Within DFT-r2SCAN, Sr3Zn7Al2 (R-3m) is found to have a ΔE_hull of 83 meV atom⁻¹, a cohesive energy (E_coh) of 2.11 eV per atom, a total density of states (TDOS) at E_F of 0.39 per eV per atom, a band-structure Sommerfeld coefficient γ_band of 11.0 mJ/(mol K²) and a calculated density of 5.23 g/cm^3. Within DFT-r2SCAN, YSc2ZrN4 (P2/m) is found to have a ΔE_hull of 44 meV atom⁻¹, a cohesive energy (E_coh) of 6.69 eV per atom, a total density of states (TDOS) at E_F of 0.15 per eV per atom, a band-structure Sommerfeld coefficient γ_band of 2.80 mJ/(mol K²) and a calculated density of 5.50 g/cm^3. Within DFT-r2SCAN, Sr₃CaNi (Pm3̄m) is found to have a ΔE_hull of 100 meV atom⁻¹, a cohesive energy (E_coh) of 2.37 eV per atom, a total density of states (TDOS) at E_F of 0.65 per eV per atom, a band-structure Sommerfeld coefficient γ_band of 7.60 mJ/(mol K²) and a calculated density of 2.87 g/cm^3. FeRh₂B (Pnma) was studied in DFT-r2SCAN, where its ΔE_hull equals 39 meV atom⁻¹, its cohesive energy (E_coh) equals 5.73 eV per atom, its total density of states (TDOS) at E_F equals 0.43 per eV per atom, its band-structure Sommerfeld coefficient γ_band equals 4.08 mJ/(mol K²) and its calculated density equals 9.51 g/cm^3. BiRhSbO₆ (P3̄1c) was studied in DFT-r2SCAN, where its ΔE_hull equals 70 meV atom⁻¹, its cohesive energy (E_coh) equals 4.29 eV per atom, its total density of states (TDOS) at E_F equals 0.50 per eV per atom, its band-structure Sommerfeld coefficient γ_band equals 10.62 mJ/(mol K²), its calculated density equals 7.49 g/cm^3 and its formation enthalpy with spin-orbit coupling equals -1.198 eV per atom. Ba₂Pt₃AuGe₄ (P4̄m2) was studied in DFT-r2SCAN, where its ΔE_hull equals 42 meV atom⁻¹, its cohesive energy (E_coh) equals 4.74 eV per atom, its total density of states (TDOS) at E_F equals 0.49 per eV per atom, its band-structure Sommerfeld coefficient γ_band equals 11.5 mJ/(mol K²), its calculated density equals 10.52 g/cm^3 and its formation enthalpy with spin-orbit coupling equals -0.721 eV per atom. TiCoFe₄ (F4̄3m) was studied in PBEsol+DMFT, where its coefficient of the T-linear term in the electronic heat capacity equals 170.10 mJ/(mol K²). SrPd₃Bi₂ (C2/m) was studied in DFT-r2SCAN, where its ΔE_hull equals 6 meV atom⁻¹, its cohesive energy (E_coh) equals 3.66 eV per atom, its total density of states (TDOS) at E_F equals 0.45 per eV per atom, its band-structure Sommerfeld coefficient γ_band equals 6.30 mJ/(mol K²), its calculated density equals 10.01 g/cm^3 and its formation enthalpy with spin-orbit coupling equals -0.510 eV per atom. Within r2SCAN+U, infinite-layer LaNiO₂ is found to have a phonon entropy at 50 K of 8.4 J/(mol K), a phonon entropy at 100 K of 30.8 J/(mol K), a phonon entropy at 200 K of 73.2 J/(mol K), a phonon entropy at 298 K of 105.6 J/(mol K), a phonon entropy at 600 K of 170.0 J/(mol K) and a phonon entropy at 1000 K of 219.6 J/(mol K). Within DFT-r2SCAN, Sr₂Rh₃IrAs₄ (P4̄m2) is found to have a ΔE_hull of 52 meV atom⁻¹, a cohesive energy (E_coh) of 4.65 eV per atom, a total density of states (TDOS) at E_F of 0.53 per eV per atom, a band-structure Sommerfeld coefficient γ_band of 12.6 mJ/(mol K²), a calculated density of 8.67 g/cm^3 and a formation enthalpy with spin-orbit coupling of -0.794 eV per atom. Within DFT-r2SCAN, YRh₂Ga (R3̄m) is found to have a ΔE_hull of 0.0 meV atom⁻¹, a cohesive energy (E_coh) of 5.35 eV per atom, a total density of states (TDOS) at E_F of 0.44 per eV per atom, a band-structure Sommerfeld coefficient γ_band of 4.12 mJ/(mol K²) and a calculated density of 8.80 g/cm^3. Within DFT-r2SCAN, La₂Pt₄AuSn₃ (P4̄m2) is found to have a ΔE_hull of 59 meV atom⁻¹, a cohesive energy (E_coh) of 5.27 eV per atom, a total density of states (TDOS) at E_F of 0.49 per eV per atom, a band-structure Sommerfeld coefficient γ_band of 11.5 mJ/(mol K²), a calculated density of 11.94 g/cm^3 and a formation enthalpy with spin-orbit coupling of -0.866 eV per atom. Within DFT-r2SCAN, Sr₂Ni₂AsP (P6̄m2) is found to have a ΔE_hull of 68 meV atom⁻¹, a cohesive energy (E_coh) of 4.10 eV per atom, a total density of states (TDOS) at E_F of 0.69 per eV per atom, a band-structure Sommerfeld coefficient γ_band of 9.72 mJ/(mol K²) and a calculated density of 5.33 g/cm^3. Within DFT-r2SCAN, Y₂Co₁₂B₇ (P6̄) is found to have a ΔE_hull of 146 meV atom⁻¹, a cohesive energy (E_coh) of 5.36 eV per atom, a total density of states (TDOS) at E_F of 0.64 per eV per atom, a band-structure Sommerfeld coefficient γ_band of 31.7 mJ/(mol K²) and a calculated density of 7.73 g/cm^3. Within DFT-r2SCAN, AmTaN₃ (Pnma) is found to have a ΔE_hull of 88 meV atom⁻¹, a cohesive energy (E_coh) of 6.10 eV per atom, a total density of states (TDOS) at E_F of 0.47 per eV per atom, a band-structure Sommerfeld coefficient γ_band of 5.60 mJ/(mol K²), a calculated density of 12.31 g/cm^3 and a formation enthalpy with spin-orbit coupling of -1.229 eV per atom. Within DFT-r2SCAN, melt-quenched amorphous WY (atomic ratio W:Y = 69:31) (remark: a learned potential made the glass) is found to have a vibrational entropy S_vib at 300 K of 4.85 k_B per atom and an E_ZPE of 23.4 meV atom⁻¹. glassy SnGeAsTe (atomic ratio Sn:Ge:As:Te = 5:26:19:50) was studied in r2SCAN+rVV10 (remark: a learned potential made the glass), where its vibrational entropy S_vib at 300 K equals 5.45 k_B per atom and its E_ZPE equals 21.9 meV atom⁻¹. Within DFT-r2SCAN, La₃Ag₂Al₄ (C2/m) is found to have a ΔE_hull of 29 meV atom⁻¹, a cohesive energy (E_coh) of 3.99 eV per atom, a total density of states (TDOS) at E_F of 0.60 per eV per atom, a band-structure Sommerfeld coefficient γ_band of 12.69 mJ/(mol K²) and a calculated density of 5.59 g/cm^3. Hf₅Bi₄ (I4/m) was studied in r2SCAN+rVV10, where its ΔE_hull equals 37 meV atom⁻¹, its cohesive energy (E_coh) equals 5.08 eV per atom, its total density of states (TDOS) at E_F equals 0.76 per eV per atom, its band-structure Sommerfeld coefficient γ_band equals 16.20 mJ/(mol K²), its calculated density equals 12.38 g/cm^3 and its formation enthalpy with spin-orbit coupling equals -0.214 eV per atom. ScAlCO (P63mc) was studied in r2SCAN, quasi-harmonic to first order, at constant pressure, with the electrons' part, if any, where its constant-pressure heat capacity C_p at 300 K computed with the r2SCAN functional equals 72.0 J/(mol K). Within DFT-r2SCAN, La₂Ir₃GaSi₄ (P4̄m2) is found to have a ΔE_hull of 76 meV atom⁻¹, a cohesive energy (E_coh) of 6.00 eV per atom, a total density of states (TDOS) at E_F of 0.56 per eV per atom, a band-structure Sommerfeld coefficient γ_band of 13.1 mJ/(mol K²), a calculated density of 9.57 g/cm^3 and a formation enthalpy with spin-orbit coupling of -0.923 eV per atom. Within DFT-r2SCAN, La₂Ce₃AcN₆ (C2/m) is found to have a ΔE_hull of 12 meV atom⁻¹, a cohesive energy (E_coh) of 5.90 eV per atom, a total density of states (TDOS) at E_F of 0.59 per eV per atom, a band-structure Sommerfeld coefficient γ_band of 16.7 mJ/(mol K²), a calculated density of 7.89 g/cm^3 and a formation enthalpy with spin-orbit coupling of -1.570 eV per atom. Li₆Mg₃CrGe₂O₁₂ (P1) was studied in a learned potential, harmonic, on a structure that the potential relaxed and DFT didn't, where its upper edge divided by lower edge of the lowest-frequency gap in the phonon spectrum computed with a machine-learning force field (1 without a gap) equals 1.13, its zero-point energy from a machine-learned potential equals 78.6 meV atom⁻¹ and its MLIP vibrational entropy S_vib at 298 K equals 358 J/(mol K). Y3Zn2Al4 (C2/m) was studied in DFT-r2SCAN, where its ΔE_hull equals 9 meV atom⁻¹, its cohesive energy (E_coh) equals 3.83 eV per atom, its total density of states (TDOS) at E_F equals 0.51 per eV per atom, its band-structure Sommerfeld coefficient γ_band equals 10.71 mJ/(mol K²) and its calculated density equals 4.50 g/cm^3.